Calculated properties

At the PBEsol level, antifluorite Li2O shows a computed direct band gap of 5.329 eV.